With r2SCAN+D3(BJ), we obtain for monoclinic InGa2Te2Se (space group Cm, No. 8) a lowest optical-branch frequency at the BZ center (negative for an imaginary mode) of 36.25 cm-1. Calculations on rhombohedral La6ReO12 (lanthanum rhenium oxide) (space group R-3, No. 148) with r2SCAN meta-GGA yield an electron occupation of the 2p subshell per oxygen atom of 4.8 and an occupied O 2p band center relative to the valence band maximum of -3.58 eV. Calculations on FeSbF4 (space group C2/m) with r2SCAN+U shifted to the HSE06 gap yield a RI at 589 nm (along a) of 1.80, a refractive index at 589 nm for light polarized along b of 1.86 and a refractive index at 589 nm normal to the ab plane of 2.20. With r2SCAN+rVV10, we obtain for amorphous Al-Si-B-O-N (cation ratio Al:Si:B = 80:12:8, N/(N+O) = 0.27) (remark: a learned potential made the glass) a mass per unit volume of 3.041 g cm⁻³, a Young's modulus E of 163.923 GPa, an average number of nearest neighbors per cation of 4.250, a mean bond distance of 1.793 Å and an energy of formation of -2.571 eV per atom. Calculations on orthorhombic LaMgCo intermetallic (space group Cmcm, No. 63) with r2SCAN + spin-orbit coupling yield a mL(Co) with the spin axis along [1 −0.02 0] of 0.061 μB and a Co orbital moment for magnetization along the c axis of 0.061 μB. Calculations on trigonal KHgCrF6 (potassium mercury chromium fluoride) (space group P-31c, No. 163) with r2SCAN+U yield a volume of 16.8 Å³ per atom. Calculations on N incorporated on the Se sublattice in hexagonal tungsten sulfoselenide (WSeS) (space group P-6m2, No. 187) (growth conditions most conducive to defect formation) with r2SCAN+rVV10 with HSE06 band edges yield a charge-state 0 formation energy (EF at the VB maximum) of 1.28 eV and a charge-state -1 formation energy (EF at the VB maximum) of 1.76 eV. Calculations on monoclinic ZnCd2Hg2Se2Te3 (space group Cm, No. 8) with DFT (PBEsol) yield a volume of 30.6 Å³ per atom. With r2SCAN meta-GGA, we obtain for a neutral Al vacancy defect in tetragonal TiNiAl2 intermetallic (space group P4/mmm, No. 123) (32 atoms/cell) an electronic density of states near the Fermi level (within about 0.4 eV) of 0.610 states/eV per atom. With PET-OMat-S (machine-learned potential), we obtain for orthorhombic W4Cr3ReSn4 intermetallic (space group Amm2, No. 38) a K0 of 136 GPa. Calculations on monoclinic hafnium trisulfide (HfS3) (space group P21/m, No. 11) (uniaxial strain ε = +3% along [100]) with GLLB-SC yield an electron band mass of 0.62 m0. Calculations on Y2O3 (space group P21/m) with r2SCAN shifted to the HSE06 gap yield a refractive index extrapolated to infinite wavelength of 1.93, an ε_inf of 3.74, an index of refraction n for 589 nm light of 1.96, a long-wavelength refractive-index anisotropy of 0.038, a birefringence Δn at 589 nm of 0.041 and an Abbe's number of 45. Measurements on Y2O3 (Ia-3) find a refractive index of 1.86 (at 4000 nm) and an electronic permittivity of 3.7 (from n squared).